DFT results

intermetallic LiIrSn4 [No. 140], (110) surface plane, outermost layer Sn, subsurface LiIr by r2SCAN -> WF 4.03 eV
B2 YZn [No. 221], (111) surface plane, outermost layer a half-occupied layer of Zn, subsurface Y by r2SCAN -> WF 3.21 eV
Ca2AuRuO6 (calcium gold ruthenium oxide) [No. 74], (110) surface plane by r2SCAN -> WF 4.91 eV
intermetallic Y3Mg3Ir2Pd [No. 189], (11-20) surface plane, outermost layer 2 Mg, subsurface Ir2Pd by r2SCAN -> WF 3.59 eV
Ag4TeSe5 [I4/m], (101) surface, ending in Se over Ag and Se by r2SCAN -> WF 5.23 eV
intermetallic ErZnTl [No. 194], (20-23) surface plane, outermost layer Zn, subsurface Er by r2SCAN -> WF 3.84 eV
intermetallic Co5Ir2 [No. 12], (31-1) surface plane by r2SCAN -> WF 5.16 eV
ScHfSb (scandium hafnium antimonide) [No. 139], (001) surface plane by r2SCAN -> WF 2.84 eV
SnTe5 [P2/m], (001) surface by r2SCAN -> WF 4.74 eV
Nb5Mo [C2/m], (010) surface by r2SCAN -> WF 4.52 eV
C14 ReBe2, (10-11) surface plane, outermost layer a half-occupied layer of Re, subsurface ReBe by r2SCAN -> WF 4.81 eV
SrVN2 (strontium vanadium nitride) [No. 14], (110) surface plane, outermost layer a half-occupied layer of V2N4, subsurface SrV by r2SCAN -> WF 3.03 eV
D022 VPd3, (112) surface plane by r2SCAN -> WF 4.73 eV
Y2PtSi6 (yttrium platinum silicide) [No. 64], (111) surface plane by r2SCAN -> WF 3.97 eV
Ca2Pt4P3 (calcium platinum phosphide) [No. 119], (001) surface plane, outermost layer a half-occupied layer of Ca, subsurface P by r2SCAN -> WF 2.68 eV
CoNi2Ga7 [I4/mmm], (110) surface, no spin by r2SCAN -> WF 4.26 eV
TiW3 [R-3m], (0001) surface, 5.5 Å film by PBEsol -> WF 4.01 eV
SrAg4Au [P-6m2], (11-20) surface by r2SCAN -> WF 3.78 eV
CaPtSi (calcium platinum silicide) [No. 198], (110) surface plane, outermost layer a half-occupied layer of Ca, subsurface CaPtSi by r2SCAN -> WF 2.92 eV
intermetallic Ni5Pt3 [No. 65], (110) surface plane, outermost layer 2 Ni, subsurface NiPt by r2SCAN -> WF 4.36 eV
NbS2 (niobium disulfide), As dopant on a S site (As_S) in a sheet, 1 in 24 by r2SCAN+SOC -> WF 5.55 eV
TiPt5Si [P4/mmm], (112) surface by r2SCAN -> WF 5.38 eV
MnPtO4 (manganese platinum oxide) [No. 109], (100) surface plane by r2SCAN -> WF 7.10 eV
Mn2VGe [Fm-3m], (331) surface by r2SCAN+rVV10 -> WF 4.01 eV